DFT results

CeCuH₄ [No. 40]; r2SCAN; hull distance: 0.0 meV atom⁻¹; atomisation energy per atom: 3.30 eV/atom; density of states at the Fermi level: 0.05 per eV per atom; bare Sommerfeld coefficient: 0.66 mJ/(mol K²); ρ: 5.89 g/cm3